PtPdNi2Si2Ge2 (Pm)
functional: PET-OMat-S (machine-learned potential)
conventional cell volume: 115.9 Å³
number of formula units Z: 1
volume per atom: 14.49 Å³

Cu2CdSiSe3S (Pmn21)
functional: r2SCAN
conventional cell volume (16 atoms): 344.2 Å³

MnSiTeO6 (P312)
functional: r²SCAN+U+rVV10
conventional cell volume: 96.21 Å³
number of formula units Z: 1

YPtI (R-3m)
functional: r²SCAN+rVV10
conventional cell volume (hexagonal axes, 18 atoms): 525.6 Å³

AgSnBi (P-43m)
functional: PBEsol
conventional cell volume (12 atoms): 318.3 Å³

GaY2Ag (Fm-3m)
functional: PET-OMAD-S (machine-learned potential)
conventional cell volume: 361.0 Å³
number of formula units Z: 4

Mg3PbZn2S6 (P1)
functional: PET-OMAD-S (machine-learned potential)
conventional cell volume (Z = 1): 263.2 Å³
volume per atom: 21.94 Å³

V2O5 (Pnma)
functional: HSE06
conventional cell volume: 428.4 Å³
number of formula units Z: 4
volume per atom: 15.30 Å³